Calculated properties

Task: estimate the hybrid DFT (HSE06) result for interstitial Li adjacent to As replacing N in wurtzite GaN.
Answer: binding energy (Fermi level at the valence band maximum, isolated defects minus complex) -0.10 eV, binding energy (Fermi level in the middle of the gap, isolated defects minus complex) 0.29 eV, binding energy (Fermi level at the conduction band minimum, isolated defects minus complex) 0.29 eV and binding energy (neutral pair from neutral constituents, isolated defects minus complex) 0.29 eV

Task: estimate the DFT (r2SCAN) result for La2CuAuIn2Ga4 [Pmm2] (2 + 2 superlattice).
Answer: density ρ 8.119 g/cm3, avg. NN distance r_NN 2.673 Å, unit-cell parameter a 4.356 Å, unit-cell parameter b 4.435 Å, lattice constant c 22.17 Å and mean interatomic distance between copper and its 5 nearest neighbouring atoms 2.517 Å

Task: estimate the r²SCAN with spin–orbit coupling result for HfAuIn [F-43m] (remark: The undoped crystal's own electrons and holes change the coefficient by 10 μV/K or more up to 10¹⁹ per cm³ at 600 K and up to 10²⁰ at 900 K, and the second set's often at heavier doping and lower temperature too. Those values, of which some even have their sign reversed, hang on the gap, and on giving electrons and holes the same relaxation time. HSE06 gives these bands a gap of 0.51 eV).
Answer: Seebeck coefficient at zero doping and 300 K with 1/τ(E) ∝ DOS(E) -576 μV/K, Seebeck coefficient at zero doping and 600 K with 1/τ(E) ∝ DOS(E) -310 μV/K and Seebeck coefficient at zero doping and 900 K with 1/τ(E) ∝ DOS(E) -224 μV/K

Task: estimate the DFT (r2SCAN) result for Ti2MnIr2AgAl2 [P-4m2].
Answer: interband part of Im ε(ω) at a photon energy of 3 eV 22 and interband part of Im ε(ω) at a photon energy of 5 eV 12